DFT results

crystal, space group, system, method, remark, result
WRu2Al6, Fmmm, -, PBEsol+DMFT, -, electronic heat capacity coefficient γ 14.427 mJ/(mol K²)
La5Rh, C2/m, -, r²SCAN, -, energy above hull 56 meV/atom; cohesive energy 4.44 eV/atom; states at Fermi level 0.89 per eV per atom; unenhanced Sommerfeld coefficient 12.54 mJ/(mol K²); density 6.56 g/cm³
YbGa2H2, P-3m1, -, r²SCAN, -, energy above hull 17 meV/atom; cohesive energy 2.92 eV/atom; states at Fermi level 0.12 per eV per atom; unenhanced Sommerfeld coefficient 1.40 mJ/(mol K²); density 7.74 g/cm³; formation energy with spin-orbit coupling -0.439 eV/atom
Zr4VN4, I4/m, "(110) surface, 9.8 Å film", PBEsol+DMFT, -, electronic heat capacity coefficient γ 18.819 mJ/(mol K²)
Ru3Al2B2, Cmmm, -, r²SCAN, -, isochoric heat capacity (50 K) 19.6 J/(mol K); isochoric heat capacity (100 K) 60.9 J/(mol K); isochoric heat capacity (200 K) 116.2 J/(mol K); isochoric heat capacity (298 K) 141.4 J/(mol K); isochoric heat capacity (600 K) 164.5 J/(mol K); isochoric heat capacity (1000 K) 170.8 J/(mol K)
Cr4AuGaC2(11-20) surface, P-6m2, thickness t = 4.3 Å, PBEsol+DMFT, -, electronic heat capacity coefficient γ 73.112 mJ/(mol K²)
Ni4Zn3Sn, I4/mmm, -, r²SCAN, -, energy above hull 53 meV/atom; cohesive energy 3.48 eV/atom; states at Fermi level 0.58 per eV per atom; unenhanced Sommerfeld coefficient 11.04 mJ/(mol K²); density 9.12 g/cm³; formation energy with spin-orbit coupling -0.190 eV/atom
CaCo2B2N, I4/mmm, -, PBEsol+DMFT, -, electronic heat capacity coefficient γ 21.276 mJ/(mol K²)
SrAgAl, Pnma, -, r²SCAN, -, energy above hull 25 meV/atom; cohesive energy 3.02 eV/atom; states at Fermi level 0.35 per eV per atom; unenhanced Sommerfeld coefficient 2.49 mJ/(mol K²); density 4.99 g/cm³
La4Ru2Zn, R-3m, -, r²SCAN, -, energy above hull 91 meV/atom; cohesive energy 4.52 eV/atom; states at Fermi level 0.74 per eV per atom; unenhanced Sommerfeld coefficient 12.25 mJ/(mol K²); density 7.07 g/cm³
Ba6Sr2Ag, P-6m2, -, r²SCAN, -, energy above hull 50 meV/atom; cohesive energy 2.11 eV/atom; states at Fermi level 0.76 per eV per atom; unenhanced Sommerfeld coefficient 16.20 mJ/(mol K²); density 3.46 g/cm³
NiCuSb2, P-3m1, -, r²SCAN, -, energy above hull 14 meV/atom; cohesive energy 3.54 eV/atom; states at Fermi level 0.35 per eV per atom; unenhanced Sommerfeld coefficient 3.32 mJ/(mol K²); density 8.31 g/cm³; formation energy with spin-orbit coupling -0.127 eV/atom
Ta4NbCN4, P3m1, -, PBEsol+DMFT, -, electronic heat capacity coefficient γ 6.23 mJ/(mol K²)
La2RhAl7, P-4m2, -, r²SCAN, -, energy above hull 97 meV/atom; cohesive energy 4.39 eV/atom; states at Fermi level 0.34 per eV per atom; unenhanced Sommerfeld coefficient 8.1 mJ/(mol K²); density 4.63 g/cm³
amorphous 41.7In2O3·37.9SiO2·9.8Al2O3·10.6ZnO, -, -, r2SCAN+rVV10, a learned potential made the glass, vibrational entropy at 300 K 2.31 k_B per atom; zero-point energy 76.3 meV/atom
CoNi5, Cmmm, -, PBEsol+DMFT, -, electronic heat capacity coefficient γ 154.74 mJ/(mol K²)
MgVGe, P4/nmm, -, PBEsol+DMFT, -, electronic heat capacity coefficient γ 4.476 mJ/(mol K²)
NbCrFe, Imma, -, r²SCAN, -, energy above hull 108 meV/atom; cohesive energy 4.77 eV/atom; states at Fermi level 0.89 per eV per atom; unenhanced Sommerfeld coefficient 6.30 mJ/(mol K²); density 8.12 g/cm³
Ni5SnSe2, I4/mmm, "2D sheet, 2 monolayers", PBEsol+DMFT, -, electronic heat capacity coefficient γ 15.648 mJ/(mol K²)
Co75B19C6 metallic glass, -, -, r²SCAN, a learned potential made the glass, vibrational entropy at 300 K 2.91 k_B per atom; zero-point energy 52.2 meV/atom
Cd2Si2As3P, C2, -, r²SCAN, -, isochoric heat capacity (50 K) 56.0 J/(mol K); isochoric heat capacity (100 K) 107.2 J/(mol K); isochoric heat capacity (200 K) 159.2 J/(mol K); isochoric heat capacity (298 K) 178.4 J/(mol K); isochoric heat capacity (600 K) 193.6 J/(mol K); isochoric heat capacity (1000 K) 197.6 J/(mol K)
VWS3Se, P3m1, -, PBEsol+DMFT, -, electronic heat capacity coefficient γ 13.476 mJ/(mol K²)
Y3Co8Ni, R-3m, -, r²SCAN, -, energy above hull 51 meV/atom; cohesive energy 4.67 eV/atom; states at Fermi level 0.83 per eV per atom; unenhanced Sommerfeld coefficient 23.4 mJ/(mol K²); density 7.50 g/cm³
Sc4SiN2S, P-6m2, -, r²SCAN, -, energy above hull 117 meV/atom; cohesive energy 5.89 eV/atom; states at Fermi level 0.28 per eV per atom; unenhanced Sommerfeld coefficient 5.36 mJ/(mol K²); density 3.77 g/cm³
Tb2Ru2O7, Fd-3m, -, r²SCAN, -, vibrational entropy (50 K) 15 J/(mol K); vibrational entropy (100 K) 55 J/(mol K); vibrational entropy (200 K) 142 J/(mol K); vibrational entropy (298 K) 218 J/(mol K); vibrational entropy (600 K) 384 J/(mol K); vibrational entropy (1000 K) 518 J/(mol K)
YScZn6, P4/mmm, -, r²SCAN, -, energy above hull 81 meV/atom; cohesive energy 2.43 eV/atom; states at Fermi level 0.30 per eV per atom; unenhanced Sommerfeld coefficient 5.60 mJ/(mol K²); density 6.55 g/cm³
ScHfGaGe3, Amm2, -, r²SCAN, -, energy above hull 25 meV/atom; cohesive energy 4.68 eV/atom; states at Fermi level 0.37 per eV per atom; unenhanced Sommerfeld coefficient 5.22 mJ/(mol K²); density 7.89 g/cm³; formation energy with spin-orbit coupling -0.534 eV/atom
AgIn2-based alloy with site fractions of 2/8 Co on the Ag sublattice and 2/16 Bi on the In sublattice, -, -, r²SCAN, it fails the test of stability, volume change on forming from the elements -6.66 %; heat of formation 0.0160 eV/atom; energy above competing phases 0.053 eV/atom
SrBe2PAs, I4mm, -, PBEsol, -, lowest optical phonon at the zone centre (negative if imaginary) 98.73 cm⁻¹; mean linear thermal expansion coefficient at 300 K 13.86 10⁻⁶/K; thermal expansion coefficient across the c axis at 300 K 13.36 10⁻⁶/K; thermal expansion coefficient along the c axis at 300 K 14.84 10⁻⁶/K; mean Grüneisen parameter at 300 K 1.427; heat capacity at constant pressure at 300 K 107.80 J/(mol K)
L12 MnPd3, -, -, "r2SCAN, harmonic, at constant volume", -, harmonic heat capacity at 298 K by r2SCAN 95.2 J/(mol K)
CrIrCo, P2_1/m, -, PBEsol+DMFT, -, electronic heat capacity coefficient γ 8.982 mJ/(mol K²)
AcAlO3, Pm-3m, -, "r2SCAN, harmonic", -, ratio of the lowest phonon gap's upper edge to its lower (1 if there is no gap) by r2SCAN 1; zero-point energy by r2SCAN 66.7 meV per atom; vibrational entropy at 298 K by r2SCAN 94.0 J/(mol K); frequency of the octahedra's tilt (negative if imaginary) by r2SCAN 143 cm⁻¹